Within GGA-PBEsol, Si2Se (#63) is found to have a unit cell volume of 272.5 Å³ and a number of formula units Z of 4.